Task: estimate the r2SCAN+rVV10 result for LaAs2 (Cmce).
Answer: real dielectric function ε_1(633 nm) 3.3 and dielectric loss factor ε″ at 633 nm wavelength 8.8

Q: What does r2SCAN meta-GGA give for Y2Rh5InB2 (yttrium rhodium indium boride) (P4/mbm, tetragonal)?
A: The real dielectric function ε_1(633 nm) is 3.9 and the dielectric loss factor ε″ at 633 nm wavelength is 19.

Task: estimate the r2SCAN meta-GGA result for Sr2Pt3Zn4Ga (P-4m2).
Answer: real dielectric function ε_1(633 nm) -11 and dielectric loss factor ε″ at 633 nm wavelength 17

Task: estimate the r2SCAN meta-GGA result for intermetallic SrLaAg2 (Amm2, orthorhombic).
Answer: real dielectric function ε_1(633 nm) -3.9 and dielectric loss factor ε″ at 633 nm wavelength 8.6

Task: estimate the r2SCAN meta-GGA result for Ti2Pd9Te (titanium palladium telluride) (P4/mmm, tetragonal).
Answer: real dielectric function ε_1(633 nm) 4.8 and dielectric loss factor ε″ at 633 nm wavelength 38

Q: What does r2SCAN meta-GGA give for Ta3CSb (Cmcm, orthorhombic)?
A: The real dielectric function ε_1(633 nm) is 2.7 and the dielectric loss factor ε″ at 633 nm wavelength is 19.

Task: estimate the r2SCAN meta-GGA result for intermetallic Hf2PdGa2 (P4/mbm, tetragonal).
Answer: real dielectric function ε_1(633 nm) 8.1 and dielectric loss factor ε″ at 633 nm wavelength 21

Q: What does r2SCAN meta-GGA give for intermetallic ZrRuRhGa (F-43m, cubic)?
A: The real dielectric function ε_1(633 nm) is 9.1 and the dielectric loss factor ε″ at 633 nm wavelength is 24.

Task: estimate the r2SCAN meta-GGA result for intermetallic MgGa6Al5 (C2/m, monoclinic).
Answer: real dielectric function ε_1(633 nm) -58 and dielectric loss factor ε″ at 633 nm wavelength 20

Task: estimate the r2SCAN+rVV10 result for Ta2CSe2 (R-3m, rhombohedral).
Answer: real dielectric function ε_1(633 nm) 6.6 and dielectric loss factor ε″ at 633 nm wavelength 7.2

Task: estimate the r2SCAN meta-GGA result for intermetallic LiAcPt2Sn2 (P-3m1, trigonal).
Answer: real dielectric function ε_1(633 nm) -6.1 and dielectric loss factor ε″ at 633 nm wavelength 12

Task: estimate the r2SCAN meta-GGA result for YAuGa3 (I4mm).
Answer: real dielectric function ε_1(633 nm) -2.8 and dielectric loss factor ε″ at 633 nm wavelength 33

Q: What does r2SCAN meta-GGA give for Ir4Sn3Ge (iridium tin germanide) (Pm, monoclinic)?
A: The real dielectric function ε_1(633 nm) is -2.8 and the dielectric loss factor ε″ at 633 nm wavelength is 18.

Q: What does r2SCAN meta-GGA give for YPdCuGe2 (yttrium palladium copper germanide) (I-4m2, tetragonal)?
A: The real dielectric function ε_1(633 nm) is -1.2 and the dielectric loss factor ε″ at 633 nm wavelength is 15.

Q: What does r2SCAN meta-GGA give for intermetallic Y2Pd3CuGa4 (P-4m2, tetragonal)?
A: The real dielectric function ε_1(633 nm) is -11 and the dielectric loss factor ε″ at 633 nm wavelength is 9.4.

Q: What does r2SCAN meta-GGA give for ZrTaMn2Ir2Al2 (P-4m2, tetragonal)?
A: The real dielectric function ε_1(633 nm) is 7.8 and the dielectric loss factor ε″ at 633 nm wavelength is 19.